Simulation summary

lithium cobalt oxide Li8CoO6 in P63cm by r2SCAN+U shifted to the HSE06 gap => calculated absorption onset energy minus bandgap 0.05 eV, lowest photon energy with direct absorption coefficient α_dir ≥ 10 μm⁻¹ 2.80 eV, direct absorption coefficient at 589 nm 0.00 per μm, ideal solar conversion efficiency of a 0.5 micron thick PV cell without phonon-assisted absorption 8.9 %
strontium lanthanum gallium oxide SrLaGa3O7 in Cmm2, wavelength: 193, thickness: 1200, diameter: 40, bias: 3, gap: HSE06, bands: semilocal by a photodiode's simulation (drift-diffusion, with HSE06's gap and AMSET on r2SCAN's bands) => PD bandwidth 7.95 GHz, QE at 193 nm 100 %, bandwidth-efficiency product (BEP) 7.95 GHz, saturation photocurrent per unit area 1142.6 A/cm²
Ba2SiTe2Se2 in P21/m, at 600 K by r2SCAN+rVV10 => cubic anharmonic force as a percentage of the harmonic force at classical thermal displacements 27, 4ph percentage of the scattering rate of heat-carrying modes 16, percentage of lattice thermal conductivity from wave-like tunnelling 22
barium titanium oxide BaTi8O16 in P-1, (010) face, top layer half a layer of Ba, then 2 O by r2SCAN+U => isotropic part of the surface stress tensor (positive for tension) 0.9 N/m
MgAl2TiO6 in R3 by r2SCAN meta-GGA => largest electro-optic tensor element rij 3.61 pm/V, maximum electro-optic figure of merit n³r 25.6 pm/V, maximum electro-optic figure of merit n³r/ε (ε along the field) 1.70 pm/V
(210) cubic perovskite SrFeO3 surface in Pm-3m, top layer half a layer of SrO, then FeO2 by r2SCAN meta-GGA => WF 4.15 eV
V-Pt-Ag compound VPt2Ag in P4/mmm by r2SCAN meta-GGA => mean Bader charge on vanadium atoms 1.28 e, mean Bader charge on platinum atoms -0.72 e, mean Bader charge on silver atoms 0.16 e
C5H10Cl2O2 in Cc by r2SCAN+rVV10 => electron density-of-states effective mass 6.6 mₑ, CB effective density of states at 300 K 4.2e+20 cm^-3, energy of the next conduction band above the lowest one 0.00 eV, hole effective mass mp* 13 mₑ, m*_DOS,h 16 mₑ, effective density of states at the valence band edge at 300 K 1.6e+21 cm^-3